Computed values

PET-OMat-S (machine-learned potential) predicts that Ta3Nb4Ru6 intermetallic (R-3m, rhombohedral) has a volume of the conventional unit cell (hexagonal axes, Z = 3) of 641.4 Å³ and a volume per atom of 16.45 Å³.

MACE-MPA-0 (machine-learned potential) predicts that strontium platinum phosphide (SrPtP) (P-6m2, hexagonal) has a volume of the conventional unit cell of 66.17 Å³, a number of atoms in the cell of 3 and a volume per atom of 22.06 Å³.

r²SCAN gives lutetium cobalt germanide (LuCo6Ge6) (P6/mmm, hexagonal) a volume of the conventional unit cell (Z = 1) of 170.4 Å³.

r²SCAN gives BaCaGdBiO6 (P-1) a volume of the conventional unit cell of 305.0 Å³ and a number of formula units Z of 2.

r²SCAN gives VFe5Ni6 intermetallic (C2/m, monoclinic) a volume of the conventional unit cell (Z = 2) of 270.2 Å³.

r²SCAN predicts that Nb3Mo3AlSn intermetallic (R3, rhombohedral) has a volume of the conventional unit cell (hexagonal axes, 24 atoms) of 405.4 Å³ and a volume per atom of 16.89 Å³.

PET-MAD-S 1.6 (machine-learned potential) gives Ag2ZnSiS4 (I-4, tetragonal) a volume of the conventional unit cell of 332.8 Å³ and a number of formula units Z of 2.

r²SCAN+rVV10 gives InZr3F13 (P-3m1) a volume of the conventional unit cell (34 atoms) of 488.6 Å³.